First-principles data

Q: What does r2SCAN give for monoclinic IrPt [C2/m]?
A: The volume of the conventional unit cell is 353.5 Å³ and the number of formula units Z is 12.